Ba1 La1 Mn2 O6 in P4/mmm, No. 123 was studied in DFT (r2SCAN), where its unit cell volume (10 atoms) equals 118.7 Å³. Within DFT (r2SCAN), VPt2Al3 in P21/m is found to have a unit cell volume (48 atoms) of 730.6 Å³. Within MACE-MPA-0 (machine-learned potential), Ni8 V1 in I4/mmm, No. 139 is found to have a unit cell volume of 199.1 Å³ and a number of atoms in the cell of 18. Mn1 N1 in Cccm, No. 66 was studied in DFT (r2SCAN), where its unit cell volume equals 86.32 Å³ and its number of atoms in the cell equals 8. Within DFT (r2SCAN), H7 Ir1 Na2 in Cmcm, No. 63 is found to have a unit cell volume (Z = 4) of 416.8 Å³ and a volume per atom of 10.42 Å³. Within DFT-PBEsol, Na2 Nb1 O6 V1 in Fm-3m, No. 225 is found to have a unit cell volume of 448.7 Å³ and a number of atoms in the cell of 40. Within PBEsol+D3, B1 Cd1 Cl2 Cs1 O3 Zn1 in R3, No. 146 is found to have a unit cell volume (hexagonal axes) of 638.9 Å³ and a number of atoms in the cell of 27. ZrNiCuAl in P-3m1 was studied in DFT (r2SCAN), where its unit cell volume (Z = 2) equals 119.1 Å³. Within DFT-PBEsol, Mo1 Te8 Zr1 in P422, No. 89 is found to have a unit cell volume of 285.0 Å³ and a number of atoms in the cell of 10. As2 Cd1 K2 Zn1 in P-6m2, No. 187 was studied in DFT (r2SCAN), where its unit cell volume equals 169.3 Å³, its number of formula units Z equals 1 and its volume per atom equals 28.22 Å³. Be3ZnTe4 in P-43m was studied in PET-OMAD-S (machine-learned potential), where its unit cell volume (Z = 1) equals 188.5 Å³. Within EAM (force field), Pt3Au2 in C2/m is found to have a unit cell volume of 158.3 Å³, a number of formula units Z of 2 and a volume per atom of 15.83 Å³.